Calculated properties

crystal	method	remark	result	measured
Fm-3m Na2Se(111)/P-3m1 MgI2(0001) heterostructure	r²SCAN+rVV10 with HSE06 band edges	-	VBM of Na2Se relative to MgI2 2.17 eV; CBM of Na2Se relative to MgI2 0.979 eV	-
P41212 SiO2(001) on P-6m2 InSe(0001)	r²SCAN+rVV10 with HSE06 band edges	-	VBM of SiO2 relative to InSe -3.20 eV; CBM of SiO2 relative to InSe 3.26 eV	-
Pm-3m SrZrO3(100)/Fm-3m MgO(100) heterostructure	r²SCAN+rVV10 with HSE06 band edges	-	VBM of SrZrO3 relative to MgO 0.04 eV; CBM of SrZrO3 relative to MgO -1.81 eV	-
Pmn21 Cu2ZnSiS4(110)/P42/mnm MnF2(101) heterostructure	r²SCAN+rVV10 with HSE06 band edges	-	VBM of Cu2ZnSiS4 relative to MnF2 1.44 eV; CBM of Cu2ZnSiS4 relative to MnF2 -0.68 eV	-
I-42d CuBS2(110)/P4/nmm LaCuOS(001) heterostructure	r²SCAN+rVV10 with HSE06 band edges	-	VBM of CuBS2 relative to LaCuOS -0.60 eV; CBM of CuBS2 relative to LaCuOS -0.72 eV	-
Fm-3m Li2S(111)/Fm-3m LiF(100) heterostructure	r²SCAN+rVV10 with HSE06 band edges	-	VBM of Li2S relative to LiF 4.76 eV; CBM of Li2S relative to LiF -2.77 eV	-
Fm-3m NaCl(100) on R-3m KHoS2(10-14)	r²SCAN+rVV10 with HSE06 band edges	4f levels left out	VBM of NaCl relative to KHoS2 -2.64 eV; CBM of NaCl relative to KHoS2 0.865 eV	-
F-43m GaP(100) on P63mc GaN(11-20)	r²SCAN+rVV10 with HSE06 band edges	-	VBM of GaP relative to GaN 0.87 eV; CBM of GaP relative to GaN -0.12 eV	-
Fdd2 TiP2S6(100)/Cmcm Ta3N5(110) heterostructure	r²SCAN+rVV10 with HSE06 band edges	-	VBM of TiP2S6 relative to Ta3N5 -1.12 eV; CBM of TiP2S6 relative to Ta3N5 -1.03 eV	-
C2/c BiO2(100) on P-4m2 InGaP2(112) [zincblende (110)]	r²SCAN+rVV10 with HSE06 band edges	-	VBM of BiO2 relative to InGaP2 -1.56 eV; CBM of BiO2 relative to InGaP2 -1.03 eV	-
R3c BiFeO3(11-20)/P-4m2 Si3Ge(112) [diamond structure (110)] heterostructure	r²SCAN+rVV10 with HSE06 band edges	-	VBM of BiFeO3 relative to Si3Ge -2.37 eV; CBM of BiFeO3 relative to Si3Ge 0.18 eV	-
Pnma GdAlO3(100) on Cc Cu2GeS3(010)	r²SCAN+rVV10 with HSE06 band edges	4f levels left out	VBM of GdAlO3 relative to Cu2GeS3 -3.55 eV; CBM of GdAlO3 relative to Cu2GeS3 2.05 eV	-
C2/c Y2GeO5(20-1) on Imma Ca3GeO(100)	r²SCAN+rVV10 with HSE06 band edges	-	VBM of Y2GeO5 relative to Ca3GeO -4.69 eV; CBM of Y2GeO5 relative to Ca3GeO 0.56 eV	-
R-3c Al6Ge5(10-11)/P-3m1 ZrS2(0001) heterostructure	r²SCAN+rVV10 with HSE06 band edges	-	VBM of Al6Ge5 relative to ZrS2 0.90 eV; CBM of Al6Ge5 relative to ZrS2 0.03 eV	-
F-43m GaAs(100)/C2/m Al2O3(100) heterostructure	r²SCAN+rVV10 with HSE06 band edges	-	VBM of GaAs relative to Al2O3 4.02 eV; CBM of GaAs relative to Al2O3 -1.31 eV	the interface of GaAs with Al2O3: valence band offset 3.67 eV (GaAs's edge is the higher, film, HR-XPS core-level), conduction band offset 2.09 eV (Al2O3's edge is the higher, (100) face, ALD film on S-passivated n-GaAs, XPS and energy loss)
P4/nmm LaSF(001)/Pnma YCuS2(100) heterostructure	r²SCAN+rVV10 with HSE06 band edges	-	VBM of LaSF relative to YCuS2 -1.08 eV; CBM of LaSF relative to YCuS2 -1.37 eV	-